First-principles data

AuSnSb (F-43m) was studied in HSE06, where its volume of the conventional unit cell (12 atoms) equals 312.2 Å³.

Within PBEsol, M'-type lutetium tantalate is found to have a volume of the conventional unit cell of 141.6 Å³ and a number of formula units Z of 2.

NaCaCu2As2 (P-3m1) was studied in r2SCAN, where its volume of the conventional unit cell equals 121.1 Å³ and its number of formula units Z equals 1.

Within r2SCAN, Mn2NbN3 (Cc) is found to have a volume of the conventional unit cell (Z = 4) of 308.4 Å³.

rhombohedral titanium trifluoride was studied in BEEF-vdW, where its volume of the conventional unit cell (hexagonal axes, Z = 6) equals 374.6 Å³ and its volume per atom equals 15.61 Å³.

potassium metaborate (R-3c) was studied in r²SCAN+D4, where its volume of the conventional unit cell (hexagonal axes, 72 atoms) equals 1005 Å³.

silicon diselenide (P-3m1) was studied in HSE06+D3, where its volume of the conventional unit cell (Z = 1) equals 64.72 Å³.

Sn3Ge6Si5 (R3m) was studied in PET-MAD-S 1.6 (machine-learned potential), where its volume of the conventional unit cell (hexagonal axes) equals 1019 Å³, its number of atoms in the cell equals 42 and its volume per atom equals 24.27 Å³.

ZrBrCl (Pnma) was studied in r²SCAN+rVV10, where its volume of the conventional unit cell (Z = 4) equals 281.3 Å³.

Within r2SCAN, Hf4Zr6Rh9AuPb2Bi8 (P-4) is found to have a volume of the conventional unit cell (30 atoms) of 659.7 Å³.

Within HSEsol, wurtzite-stannite Cu2MgSiS4 is found to have a volume of the conventional unit cell of 294.6 Å³ and a number of formula units Z of 2.

Within HSE06, ThB4O8 (Pnma) is found to have a volume of the conventional unit cell (Z = 4) of 475.3 Å³ and a volume per atom of 9.140 Å³.

Zn8Si (I4/mmm) was studied in PET-OMAD-S (machine-learned potential), where its volume of the conventional unit cell equals 257.9 Å³, its number of formula units Z equals 2 and its volume per atom equals 14.33 Å³.

Within PBE+D3(BJ), Bi4PO4Br (C2/m) is found to have a volume of the conventional unit cell (20 atoms) of 386.4 Å³.

Within r2SCAN, MgZrIr2 (Fm-3m) is found to have a volume of the conventional unit cell of 260.2 Å³ and a number of atoms in the cell of 16.

Within PBEsol, CrC6O6 (Pnma) is found to have a volume of the conventional unit cell of 966.2 Å³, a number of atoms in the cell of 52 and a volume per atom of 18.58 Å³.

InGa2AlSb4 (P3m1) was studied in PBEsol, where its volume of the conventional unit cell equals 241.6 Å³, its number of atoms in the cell equals 8 and its volume per atom equals 30.20 Å³.

Within PBE, ordered Si0.5Ge1.5COS (P1) is found to have a volume of the conventional unit cell of 176.9 Å³ and a number of atoms in the cell of 10.

AgAl5 (Pmmm) was studied in PET-OMAD-S (machine-learned potential), where its volume of the conventional unit cell (Z = 1) equals 97.40 Å³.

AcI3 (Cmcm) was studied in r²SCAN+rVV10, where its volume of the conventional unit cell (Z = 4) equals 659.5 Å³ and its volume per atom equals 41.22 Å³.

AlB7N8 (Fmm2) was studied in GFN1-xTB (tight binding) (remark: doubtful: it relaxed to a cell whose proportions differ from the given one's by over 8%), where its volume of the conventional unit cell (Z = 4) equals 662.5 Å³.

Ta5Ni21Pt5Te10 (I-4) was studied in r2SCAN, where its volume of the conventional unit cell (Z = 2) equals 1423 Å³.

ThGeF8 (P4/nbm) was studied in r²SCAN+rVV10, where its volume of the conventional unit cell (Z = 2) equals 284.0 Å³.

Within r²SCAN+rVV10, TaMoS3Se (P3m1) is found to have a volume of the conventional unit cell (Z = 1) of 116.8 Å³.

Within PET-OMAD-S (machine-learned potential), Sc5GeSe2S3 (C2/m) is found to have a volume of the conventional unit cell (Z = 2) of 440.1 Å³ and a volume per atom of 20.00 Å³.

SrBCBr (Cmce) was studied in r2SCAN, where its volume of the conventional unit cell equals 598.7 Å³ and its number of atoms in the cell equals 32.

Sc4SbTe3S (Cm) was studied in SevenNet-l3i5 (machine-learned potential), where its volume of the conventional unit cell (Z = 2) equals 477.3 Å³ and its volume per atom equals 26.52 Å³.

Within PET-OMAD-S (machine-learned potential), Cu3Au-type Ni3Sn is found to have a volume of the conventional unit cell of 49.70 Å³, a number of formula units Z of 1 and a volume per atom of 12.42 Å³.

SbBiTeSe2 (Cm) was studied in LDA, where its volume of the conventional unit cell (20 atoms) equals 572.3 Å³ and its volume per atom equals 28.61 Å³.

Ca3Al2Si3O12 (Ia-3d) was studied in r²SCAN0, where its volume of the conventional unit cell (Z = 8) equals 1637 Å³.

Within MACE-MPA-0 (machine-learned potential), Zr3PtPdNiCd3 (P-62m) is found to have a volume of the conventional unit cell (Z = 2) of 342.3 Å³.

Within r2SCAN, Sc4MgHfOs4 (P4/m) is found to have a volume of the conventional unit cell (10 atoms) of 174.7 Å³.